crystal & space group & system & functional & result \\
\hline
Co$_{2}$AlSi$_{2}$ & P$\bar{3}$m1 & Co 2p core level, reference: CoTe2, in space group 164 & DFT-r2SCAN & binding energy from the Fermi level 778.31 eV; binding energy shift 0.25 eV; initial state part of the shift 0.22 eV; screening part of the shift 0.03 eV \\
Sc$_{3}$Se$_{3}$S & I4$_{1}$32 & Sc 2p3/2 core level & DFT-HSE06 & binding energy from the Fermi level 398.36 eV \\
CaMn$_{3}$V$_{4}$O$_{12}$ & C2/m & V 2p core level, reference: vanadium, in space group 229 & DFT-r2SCAN & binding energy from the Fermi level 512.65 eV; binding energy shift 0.55 eV; initial state part of the shift 1.41 eV; screening part of the shift -0.86 eV \\
BaZn$_{2}$ & C2/c & Zn 2p3/2 core level & DFT-HSE06 & binding energy from the Fermi level 1018.56 eV \\
CoNiSi4 & P4/mmm & Si 2p core level, reference: silicon, in space group 227 & DFT-r2SCAN & binding energy from the Fermi level 99.69 eV; binding energy shift 0.90 eV; initial state part of the shift 1.06 eV; screening part of the shift -0.16 eV \\
PdAl2 & Fm-3m & Al 2p3/2 core level & DFT-HSE06 & binding energy from the Fermi level 72.61 eV \\
gamma′-Ni$_{3}$Al & Pm$\bar{3}$m & Ni 2p core level, reference: NiAl, in space group 221 & DFT-r2SCAN & binding energy from the Fermi level 852.34 eV; binding energy shift -0.46 eV; initial state part of the shift -0.13 eV; screening part of the shift -0.33 eV \\
ScNi & Pm$\bar{3}$m & Ni 2p core level, reference: NiAl, in space group 221 & DFT-r2SCAN & binding energy from the Fermi level 852.47 eV; binding energy shift -0.33 eV; initial state part of the shift -0.07 eV; screening part of the shift -0.26 eV \\
Ti7TaN8 & Fm-3m & Ti 2p core level, reference: titanium, in space group 194 & DFT-r2SCAN & binding energy from the Fermi level 454.77 eV; binding energy shift 0.97 eV; initial state part of the shift 1.08 eV; screening part of the shift -0.11 eV \\
full-Heusler ScNi$_{2}$Sn & - & Sc 2p core level, reference: scandium, in space group 194 & DFT-r2SCAN & binding energy from the Fermi level 398.42 eV; binding energy shift 0.12 eV; initial state part of the shift -0.26 eV; screening part of the shift 0.38 eV \\
Ti$_{2}$AlC MAX phase & P6$_{3}$/mmc & C 1s core level, reference: graphite, in space group 194 & DFT-r2SCAN & binding energy from the Fermi level 281.60 eV; binding energy shift -2.80 eV; initial state part of the shift -1.66 eV; screening part of the shift -1.14 eV \\
Zr$_{2}$AsPS$_{2}$ & Imm2 & As 3d5/2 core level & DFT-HSE06 & binding energy from the Fermi level 39.97 eV \\